Simulation summary

Formula; Symmetry; Method; Heat of formation [eV per atom]
La4Mn3Sb8; I-42m; r2SCAN+rVV10; -0.92
GaSiP3; Pnma; DFT-r2SCAN; -0.20
RbTlSnF6; P-31c; DFT-r2SCAN; -2.70
HfRhNiZn; I-4m2; SCAN; -0.67
Na3Sb(BO3)(PO4); P21/m; DFT-r2SCAN; -2.19
La2Ag2Al3; C2/m; DFT-r2SCAN; -0.39
Pr2Ni12As7; P-6; DFT-r2SCAN; -0.54
YPt2In2; P4/nmm; DFT-r2SCAN; -0.80